r2SCAN with HSE06 band edges gives crystalline Nb$_{3}$Pb/a-HfO$_{2}$, interfacial oxygen 4.5 nm⁻² (remark: a learned potential made the glass; doubtful) a Schottky barrier to the valence band of 3.828 eV. r2SCAN+U shifted to the HSE06 gap predicts that monoclinic MnCrF$_{5}$ in C2/c, no. 15 has a n$_{c}$(589 nm) of 1.53, a refractive index n along [010] at λ = 589 nm of 1.57 and a n(589 nm) for E ⊥ bc of 1.65. DFT-r2SCAN predicts that FeNi5Pd2 in I4/mmm has a logarithmic derivative of the magnetic moment with respect to volume of 0.56 and an inverse volume compressibility of 203 GPa. DFT-r2SCAN predicts that trigonal Zr$_{3}$TiAs$_{4}$ in P3m1, no. 156 has a C$_{11}$ of 188 GPa, a C$_{12}$ of 84.2 GPa, a C$_{13}$ of 93.5 GPa, a C$_{33}$ of 217 GPa, a C$_{44}$ of 114 GPa and a C$_{14}$ of 2.8 GPa. r2SCAN+rVV10 shifted to the HSE06 gap predicts that RbKSiSe2S in C2/m has a threshold energy for direct absorption of 1 per micrometer of 3.96 eV, a calculated onset–gap separation (E$_{onset}$ − E$_{gap}$) of 0.50 eV, a threshold energy for direct absorption of 10 per micrometer of 4.40 eV, an α$_{dir}$(589 nm) of 0.00 per μm and an ideal solar cell efficiency for a 0.5 μm thick absorber with direct absorption only of 0.2 %. HSE06 with spin–orbit coupling gives tetragonal AgHg$_{2}$GaS$_{4}$ in I$\bar{4}$2m, no. 121 an intrinsic a-axis conductivity normalised by the relaxation time τ at 900 K of 0.0052 ×10¹⁸ per Ω m s and a σ$_{cc}$/τ at zero doping and T = 900 K of 0.0052 ×10¹⁸ per Ω m s. DFT-r2SCAN predicts that tetragonal MgRh$_{2}$P$_{2}$ in I4/mmm, no. 139 has a NN P–P separation of 2.13 angstrom, a closest Rh–P contact distance of 2.35 angstrom and a closest Mg–P contact distance of 3.03 angstrom. r2SCAN+rVV10 with HSE06 band edges gives a F substitutional on Te in tetragonal HgCd$_{3}$Te$_{4}$ in P$\bar{4}$m2, no. 115 (2g (0, 0.5, 0.13), in the defect's most favourable growth limit) an E$_{f}$(q = +1, E$_{F}$ = E$_{VBM}$) of 0.50 eV and an E$_{f}$(q = -1, E$_{F}$ = E$_{VBM}$) of 2.04 eV. DFT (LDA) predicts that Cs3La3TeS5 in Cm (remark: doubtful: it includes the strain energy of another functional's geometry) has an enthalpy of mixing ΔH$_{mix}$ from the R3m end members CsLaTe$_{2}$ and CsLaS$_{2}$ of 14.15 meV per atom. DFT-r2SCAN gives monoclinic Tl$_{3}$Mg$_{2}$PaS$_{6}$ in C2/m, no. 12 an electron effective mass of 2.50 m₀. r2SCAN+rVV10 predicts that orthorhombic Te$_{2}$SO$_{7}$(110) in Pmn2$_{1}$, no. 31 (O-terminated, with 2 O beneath) has a vertical relaxation of surface oxygen (negative towards the centre of the slab) of 0.04 angstrom. DFT-r2SCAN predicts that orthorhombic Sr$_{2}$SnO$_{4}$ (strontium orthostannate) in Cmce, no. 64 has a V/N of 14.9 Å³/atom. r2SCAN+rVV10 predicts that Cs6K3GaSb4 in P63/mmc has a Cs root mean square displacement (1D RMSD) at 298 K of 0.175 angstrom, a K root mean square displacement (1D RMSD) at 298 K of 0.170 angstrom, a Ga root mean square displacement (1D RMSD) at 298 K of 0.132 angstrom and a Sb root mean square displacement (1D RMSD) at 298 K of 0.143 angstrom. DFT-r2SCAN gives orthorhombic La$_{3}$CmO$_{7}$ in Cmcm, no. 63 a calculated band gap including spin-orbit coupling of 0.22 eV. DFT-r2SCAN predicts that YAgGe in F-43m (remark: without LO-TO splitting) has a highest optical phonon frequency at Γ of 177 cm^-1. r2SCAN+rVV10 predicts that monoclinic RbTlGa$_{2}$Te$_{3}$ in C2/m, no. 12 has a magnetic moment of 0.00 Bohr magnetons per atom. r2SCAN+rVV10 gives a-Al$_{2}$O$_{3}$–MgO (53.8 mol% Al$_{2}$O$_{3}$, 46.2 mol% MgO) (remark: a learned potential made the glass; this method failed its lab check; its conductivities tend to be low) an Allen–Feldman thermal conductivity κ$_{AF}$ at 300 K of 1.52 W/(m·K) and a thermal diffusivity α at 300 K of 0.610 mm²/s. DFT-r2SCAN predicts that Ta3B2 in P4/mbm has a magnetic moment of 0.00 Bohr magnetons per atom. DFT-r2SCAN gives MgNi2O4 in I41/a a ΔH$_{f}$ of -1.62 eV atom⁻¹. r2SCAN+rVV10 predicts that orthorhombic Li$_{4}$Ba$_{3}$Bi$_{4}$ in Immm, no. 71 has a mean Bader effective charge Q$_{B}$ of Li of 0.86 e, a mean Bader effective charge Q$_{B}$ of Ba of 1.22 e and a mean Bader effective charge Q$_{B}$ of Bi of -1.78 e. vdW-DF3-opt2 gives niobium tin carbide MAX phase a V/N of 15.8 Å³/atom. r2SCAN+rVV10 gives CaPO3F·2H2O in P-1 a C$_{45}$ of 2.0 GPa, a C$_{46}$ of 1.4 GPa and a C$_{56}$ of -3.5 GPa. DFT-HSE06 gives In on Ga's site next to Si on As's site in zinc-blende GaAs in F-43m (remark: In_Ga–Si_As(0) may not be converged; shallow levels aren't counted) a highest stable charge state of 0 e. HSE06 with spin–orbit coupling predicts that electrons in BiZnO3 in R3 has a thermoelectric power at 900 K and a carrier density of 1e+18 cm⁻³ of -632 μV/K, a thermoelectric power at 900 K and a carrier density of 1e+19 cm⁻³ of -436 μV/K, a thermoelectric power at 900 K and a carrier density of 1e+20 cm⁻³ of -243 μV/K and a thermoelectric power at 900 K and a carrier density of 1e+21 cm⁻³ of -87 μV/K.